DFT results

tetragonal GaSb3Ti2 (P-4m2, tetragonal) by PET-OMAD-S (machine-learned potential) → volume of the conventional unit cell 118.5 Å³, number of atoms in the cell 6
tetragonal AlCaGa (P4/nmm, tetragonal) by DFT-r2SCAN → volume of the conventional unit cell (Z = 2) 132.5 Å³
tetragonal BaCu4S2Se (P4/mmm, tetragonal) by DFT-r2SCAN → volume of the conventional unit cell (Z = 1) 143.9 Å³
tetragonal CuO6ScTe (P42nm, tetragonal) by DFT-r2SCAN → volume of the conventional unit cell 199.6 Å³, number of formula units Z 2, volume per atom 11.09 Å³
orthorhombic Cr3V (Cmcm, orthorhombic) by DFT-r2SCAN → volume of the conventional unit cell (Z = 4) 187.4 Å³
monoclinic Au3PdSn2 (C2/m, monoclinic) by PET-MAD-S 1.6 (machine-learned potential) → volume of the conventional unit cell 490.7 Å³, number of formula units Z 4
rhombohedral ordered Cd0.2Hg0.4Zn0.4Te (R3m, rhombohedral) by r²SCAN+D3(BJ) → volume of the conventional unit cell (hexagonal axes) 959.5 Å³, number of atoms in the cell 30
orthorhombic Pd2RhSc2Sn3Y (Amm2, orthorhombic) by DFT-r2SCAN → volume of the conventional unit cell 358.4 Å³, number of formula units Z 2, volume per atom 19.91 Å³